Calculated properties

AgCu2GeSe4 (space group I-42m) / r2SCAN / unit cell volume (16 atoms): 359.7 Å³
VCu (space group P4/mmm) / r2SCAN / volume of the unit cell (Z = 3): 76.02 Å³
RbNa2H3 (space group Immm) / r2SCAN / conventional cell volume (12 atoms): 220.1 Å³
B1 HfC / AM05 / cell volume V (8 atoms): 97.26 Å³ / volume per atom: 12.16 Å³
Na3TaSe3Te (space group Cmc2_1) / PET-OMat-S (machine-learned potential) / cell volume: 911.8 Å³ / number of formula units Z: 4
Sc2VCo3 (space group R-3m) / r2SCAN / unit-cell volume (hexagonal axes, 18 atoms): 247.3 Å³ / volume per atom: 13.74 Å³
La2Fe2P2N (space group C2/m) / PET-OMat-S (machine-learned potential) / unit cell volume (14 atoms): 233.5 Å³
Ti6V6MnCu2 (space group Fmmm) / r2SCAN / volume of the unit cell: 849.7 Å³ / number of formula units Z: 4
Lu3Ir4Si4 (space group Immm) / LDA / unit cell volume (22 atoms): 348.3 Å³
K3NaS4O10 (space group Pm) / MACE-MPA-0 (machine-learned potential) (remark: doubtful: it relaxed to a cell whose proportions differ from the given one's by over 8%) / unit cell volume: 332.7 Å³ / number of formula units Z: 1
Ni4TiO6 (space group Fddd) / r²SCAN+U / cell volume V (Z = 8): 869.4 Å³
Na3FeO4 (space group C2/m) / r²SCAN+U / volume of the unit cell (Z = 2): 172.2 Å³